Simulation summary

crystal & symmetry & system & functional & result \\
\hline
epsilon-TaN & P$\bar{6}$2m & at 600 kelvin & r2SCAN & median phonon MFP for thermal transport 130 nm; median group speed of heat-conducting phonon modes 2.0 km s⁻¹; median relaxation time of heat-carrying phonons 55 ps \\
tetragonal YCu$_4$Al$_8$Si & I4/mmm & - & r2SCAN & mean Y Bader volume 15.8 Å^3; mean Cu Bader volume 27.4 Å^3; mean Al Bader volume 9.2 Å^3; mean Si Bader volume 27.8 Å^3 \\
monoclinic LiSr$_2$PuO$_6$ & P2$_1$/c & - & r2SCAN & formation energy relative to the convex hull 0.0 meV atom⁻¹; cohesive energy 5.36 eV/atom; density 6.42 g/cm³; SOC-corrected formation energy -2.887 eV/atom \\
orthorhombic BiCdS$_2$Cl & Pnma & - & r2SCAN & average Bader charge of Bi 1.40 e; average Bader charge of Cd 1.09 e; average Bader charge of S -0.90 e; average Bader charge of Cl -0.69 e \\